Crystal	Space group	Method	Remark	Result
Heusler Co2TiAl	-	LDA	-	volume of the conventional unit cell 184.8 Å³; number of atoms in the cell 16
TiZr2S3Se3	P3m1, No. 156	HSE06+D3(BJ)	-	unit cell volume (9 atoms) 192.9 Å³
Ga3Se4	Fd-3m, No. 227	r²SCAN	-	unit cell volume 1263 Å³; number of atoms in the cell 56
C6H15ClN4O2	P1, No. 1	r2SCAN+rVV10	-	conventional cell volume 465.4 Å³; number of formula units Z 2
CsMnO2	Fd-3m, No. 227	LDA	-	unit cell volume (Z = 8) 596.1 Å³; volume per atom 18.63 Å³
Rb2BaMo2O8	R-3m, No. 166	r2SCAN+rVV10	-	cell volume V (hexagonal axes) 689.1 Å³; number of atoms in the cell 39
LaAu2	P6/mmm	WC	-	cell volume V 70.23 Å³; number of atoms in the cell 3
Pr2Co7B3	P6/mmm, No. 191	r²SCAN	-	volume of the unit cell (24 atoms) 289.9 Å³
otavite (CdCO3)	-	GGA-PBEsol	-	volume of the unit cell (hexagonal axes) 344.8 Å³; number of atoms in the cell 30
MgTi(BO3)2	R-3	r2SCAN+U	-	unit cell volume (hexagonal axes, 30 atoms) 273.3 Å³
ScZrCoZn	P4mm, No. 99	r²SCAN	-	cell volume 69.32 Å³; number of formula units Z 1; volume per atom 17.33 Å³
CoFeSb	P4/nmm, No. 129	HISS	-	unit cell volume (6 atoms) 96.67 Å³
Y2Pd8Si3As2	Cmce, No. 64	r²SCAN	-	conventional cell volume 1021 Å³; number of atoms in the cell 60
alpha-CoI2	P-3m1, No. 164	r2SCAN+rVV10	-	volume of the conventional unit cell 91.56 Å³; number of formula units Z 1
SnTa2O6	C2/c	PET-OMat-S (machine-learned potential)	-	volume of the unit cell 482.4 Å³; number of atoms in the cell 36
TbB4	P4/mbm, No. 127	RPBE	-	unit cell volume 208.4 Å³; number of formula units Z 4
Be2Te7Cl6	Pnnm, No. 58	r2SCAN+rVV10	-	unit cell volume (Z = 2) 879.3 Å³; volume per atom 29.31 Å³
SnSi3	C2/m	r²SCAN	-	volume of the conventional unit cell (16 atoms) 372.3 Å³
MoWCo6	P-6m2, No. 187	GGA-PBE	-	volume of the conventional unit cell 92.57 Å³; number of formula units Z 1
Ba2CaTi3O9	Cmm2, No. 35	r²SCAN	-	cell volume (Z = 2) 377.7 Å³
Sc2Zr2NiC5	Cm	r²SCAN	-	unit-cell volume (Z = 2) 243.6 Å³
LiY3Ir2I2	R-3m	r2SCAN+rVV10	-	cell volume V (hexagonal axes) 621.1 Å³; number of formula units Z 3
Pd3Au2SnAs2	Cm, No. 8	r²SCAN	doubtful: it relaxed to a cell whose proportions differ from the given one's by over 8%	volume of the conventional unit cell (16 atoms) 292.7 Å³
Ba4SnSiS8	Pm, No. 6	r2SCAN+SOC	-	cell volume V 402.5 Å³; number of formula units Z 1
WAlGe	I4mm, No. 107	GGA-PBEsol	-	cell volume 89.62 Å³; number of atoms in the cell 6; volume per atom 14.94 Å³
CaBiSeS	R3m, No. 160	LDA	-	unit cell volume (hexagonal axes, 12 atoms) 299.9 Å³; volume per atom 24.99 Å³
Na2TlInI4	Imma	PET-MAD-S 1.6 (machine-learned potential)	-	unit-cell volume (32 atoms) 1212 Å³
CoNi2Cu	P4/mmm, No. 123	HSE	-	unit cell volume 45.03 Å³; number of atoms in the cell 4
Mn4Ni7Ga4	P-43m, No. 215	r²SCAN	-	volume of the conventional unit cell 188.1 Å³; number of formula units Z 1
TaVMo8Ge3Si3	C2, No. 5	PET-OMat-S (machine-learned potential)	-	unit cell volume 474.0 Å³; number of formula units Z 2
InN	F-43m, No. 216	r²SCAN	-	volume of the unit cell 125.4 Å³; number of formula units Z 4
tetragonal Mo2B	I4/mcm	GGA-PBEsol	-	cell volume V (12 atoms) 143.3 Å³